r²SCAN+rVV10 run on BaAl₂ [Fd3̄m, #227] finished: unit cell volume (Z = 8) = 608.7 Å³